DFT results

When purple plague (gold dialuminide) (biaxially strained by -1.5% in the (111) plane, cell otherwise fixed) is calculated with PET-OMat-S (machine-learned potential), the lowest optical phonon at the zone centre (negative if imaginary) is 219.6 cm⁻¹.
We ran r2SCAN+rVV10 on K2Hg3Te2 (space group C2/m, no. 12) and found that its hole mass (at 15° from a) is 0.51 m_e, its hole mass (along b) is 1.4 m_e and its hole mass (at 15° from the normal to the ab plane) is 2.9 m_e.
We ran r2SCAN+rVV10 on YbCd(OH)2Br2 (space group P3m1) and found that its absorption of a small sphere in water (400 to 700 nm) is 4.8 μm²/μm³ and its absorption of a small sphere in water (700 to 1350 nm) is 2.8 μm²/μm³.
When Mg5Ni6Al (space group Immm) is calculated with HSE06, the energy of formation is -0.26 eV per atom.
We ran r2SCAN on MoNi4Pt3 (space group Immm, no. 71) and found that its resistivity times mean free path along worst axis is 13.7 ×10⁻¹⁶ Ω m² and its spin polarisation of current is 15 %.
We ran strained cells' levels (r2SCAN, without spin-orbit coupling) on Cd2SbAs (space group P2_1/c, no. 14) (temperature: 600, bands: hse06, carriers: holes, doping: 19) and found that its holes' deformation potential is 1.5 eV.
When Li4ScSbO6 (space group C2, no. 5) is calculated with r2SCAN shifted to the HSE06 gap, the refractive index at 589 nm (perpendicular to the ab plane) is 1.82, the refractive index at 589 nm (along b) is 1.87 and the refractive index at 589 nm (along a) is 1.87.
When Ta on Ge(111) is calculated with r2SCAN, the interface energy is 0.34 J/m².